Simulation summary

At the PET-OMat-S (machine-learned potential) level, monoclinic Al3Ga5N6As2 in Cm, no. 8 shows a conventional cell volume of 440.4 Å³, a number of formula units Z of 2 and a volume per atom of 13.76 Å³.
At the r2SCAN meta-GGA level, Zr6Pd16Si7 in Fm-3m shows a cell volume of 1813 Å³ and a number of atoms in the cell of 116.
According to rev-vdW-DF2, SbBO3 in R3c has a conventional cell volume (hexagonal axes) of 402.0 Å³ and a number of atoms in the cell of 30.
At the HSE06 hybrid DFT level, Pb4Se3Te in Fmmm shows a unit cell volume of 1962 Å³, a number of atoms in the cell of 64 and a volume per atom of 30.66 Å³.